Calculated properties

- Be3 Te5 Zn2 [I-4m2, #119]: PET-OMAD-S+D3(BJ) (machine-learned potential) cell volume V (20 atoms) 470.0 Å³, volume per atom 23.50 Å³